Formula, Space group, Theory, ΔE(VB1–VB2) [eV]
Ac2AgSbO6, C2/m, r²SCAN, 0.55
La3YN4, Pm-3m, r²SCAN, 0.00
Tl3NbS4, I-43m, r²SCAN+rVV10, 0.27
SrTh(BO3)2, R-3, r²SCAN, 0.34
C18H24N4O8S2, P-1, r²SCAN+rVV10, 0.28
Sr3Sc(BO3)3, R-3, r²SCAN, 0.00
CdUTiO6, P-31c, r²SCAN, 0.00
lanthanum orthotellurate, P2_1/c, r²SCAN, 0.00
Rb3Au2TlBi2, Pm, r²SCAN+rVV10, 0.93
Ca2AgScSe4, P2/m, r²SCAN, 0.27
C24H21F2NO3, P1, r²SCAN+rVV10, 0.24
GaPO3S, P1, r²SCAN, 0.84
trisodium niobate, C2/m, r²SCAN, 0.00
Mg3HgBr8, R-3m, r²SCAN+rVV10, 0.00
Sr3TeO4I2, Amm2, r²SCAN, 0.23
Cs3Ag3Ta2S8, C2, r²SCAN+rVV10, 0.12
TaOsSb, F-43m, r²SCAN, 0.00
WO3, P63cm, r²SCAN, 0.00
potassium indium pyrophosphate, P2_1/c, r²SCAN, 0.00
La2GeS5, P2_1/c, r²SCAN, 0.08
Na3NdTm2Se6, C2/m, r²SCAN+rVV10, 0.00
C9H25NOPbSi2, P-1, r²SCAN+rVV10, 0.01
RbNa2BS3, Pmmn, r²SCAN+rVV10, 0.03
germanium(IV) oxide, C2/m, r²SCAN, 0.10
BaZnTeO5, C2/c, r²SCAN, 0.01
Zr2CoRhAs2, Pm, r²SCAN, 0.01
Ac2SbH3, C2/m, r²SCAN, 0.01
La2SiO4(CN2), P2_1/c, r²SCAN, 0.00
Er2SiO4Se, Pbcm, r²SCAN, 0.00
RbCu3S2, C2/m, r²SCAN, 0.03
SrPd(PO4)2, P-3, r²SCAN, 0.12
MgGa2SnO6, R3, r²SCAN, 0.07